Compound & Space group & Method & Result \\
\hline
CaGa$_3$N$_3$ & R3m, No. 160 & DFT-r2SCAN & volume of the unit cell (hexagonal axes) 267.1 Å³; number of atoms in the cell 21; volume per atom 12.72 Å³ \\
FeCoPt & I4mm, No. 107 & DFT-PBEsol & volume of the unit cell 74.67 Å³; number of atoms in the cell 6 \\